Simulation summary

[r2SCAN+rVV10 with HSE06 band edges] C22H14 (P21), Al on C's site, site 2a at 0.45 0.62 0.85, in equilibrium with the phases into which the crystal would decompose: ΔEf(q = +1) with the Fermi energy at the VBM = 3.11 eV, ΔEf(q = 0) with the Fermi energy at the VBM = 3.14 eV, ΔEf(q = -1) with the Fermi energy at the VBM = 5.09 eV
[r2SCAN with HSE06 band edges] Ba2MgMoO6 (Fm-3m), Dy on Ba's site, in the growth that favours it most (remark: further charges may be stable): ΔEf(q = +1) with the Fermi energy at the VBM = -1.56 eV, ΔEf(q = 0) with the Fermi energy at the VBM = 1.14 eV
[r2SCAN with HSE06 band edges] orthorhombic Hf2Al2Ca2O9 (Pbcn, #60), Li_Ca center, defect formation energy minimized over growth conditions (remark: further charges may be stable): ΔEf(q = +1) with the Fermi energy at the VBM = 2.91 eV, ΔEf(q = 0) with the Fermi energy at the VBM = 2.15 eV, ΔEf(q = -1) with the Fermi energy at the VBM = 3.69 eV
[r2SCAN+rVV10 with HSE06 band edges] orthorhombic In2Ca3As4 (Pnnm, #58), Mg_In center, defect formation energy minimized over growth conditions: ΔEf(q = 0) with the Fermi energy at the VBM = 0.47 eV, ΔEf(q = -1) with the Fermi energy at the VBM = 0.48 eV
[r2SCAN with HSE06 band edges] NaVO2F2 (P21), O on F's site, site 2a at 0.12 1.0 0.89, in the growth that favours it most: ΔEf(q = +3) with the Fermi energy at the VBM = -1.78 eV, ΔEf(q = +2) with the Fermi energy at the VBM = -1.39 eV, ΔEf(q = +1) with the Fermi energy at the VBM = -0.52 eV, ΔEf(q = 0) with the Fermi energy at the VBM = 1.91 eV, ΔEf(q = -1) with the Fermi energy at the VBM = 3.48 eV
[r2SCAN+rVV10 with HSE06 band edges] rhombohedral ordered GeTe0.5Se0.5 (R3m, #160), Se_Te center, defect formation energy minimized over growth conditions: ΔEf(q = 0) with the Fermi energy at the VBM = 0.07 eV, ΔEf(q = -2) with the Fermi energy at the VBM = 0.62 eV
[r2SCAN+rVV10 with HSE06 band edges] triclinic SbPS4 (P-1, #2), Cl_S center, 2i site at (0.24, 0.63, 0.66), under the growth conditions most favorable for the defect: ΔEf(q = +1) with the Fermi energy at the VBM = -0.56 eV, ΔEf(q = 0) with the Fermi energy at the VBM = 1.20 eV, ΔEf(q = -1) with the Fermi energy at the VBM = 2.31 eV
[r2SCAN+rVV10 with HSE06 band edges] monoclinic C16H6O8Pb2 (C2/m, #12), S_O center, 8j site at (0.2, 0.19, 0.79), in equilibrium with the host's decomposition products: ΔEf(q = -1) with the Fermi energy at the VBM = 4.19 eV, ΔEf(q = -2) with the Fermi energy at the VBM = 8.39 eV
[r2SCAN with HSE06 band edges] beta-Si3N4 (P6_3/m, #176), Fe_Si center, defect formation energy minimized over growth conditions: ΔEf(q = -4) with the Fermi energy at the VBM = 20.85 eV
[r2SCAN with HSE06 band edges] monoclinic ordered Sc0.25Al0.75N (Cm, #8), Al_N center, lattice site 2a (0.3 0 0.29), growth environment most favourable for its incorporation: ΔEf(q = -2) with the Fermi energy at the VBM = 13.47 eV
[r2SCAN+rVV10 with HSE06 band edges] tetragonal Zn2HgMgSe4 (I-42m, #121), Mn_Mg center, defect formation energy minimized over growth conditions: ΔEf(q = -1) with the Fermi energy at the VBM = 2.85 eV
[r2SCAN with HSE06 band edges] MoTeO6 (R-3), Tb on Mo's site, in equilibrium with the phases into which the crystal would decompose: ΔEf(q = +3) with the Fermi energy at the VBM = 0.77 eV, ΔEf(q = +2) with the Fermi energy at the VBM = 2.58 eV, ΔEf(q = +1) with the Fermi energy at the VBM = 3.90 eV, ΔEf(q = -2) with the Fermi energy at the VBM = 9.23 eV, ΔEf(q = -3) with the Fermi energy at the VBM = 10.56 eV